DFT results

| Crystal | Symmetry | System | Theory | Density of states within about 0.2 eV of the Fermi level [states/eV per atom] | Mean Fermi velocity [10⁵ m/s] |
|---|---|---|---|---|---|
| TaZn3 | P-6m2 | on the lattice of TaAu3 | WC | 0.565 | 5.002 |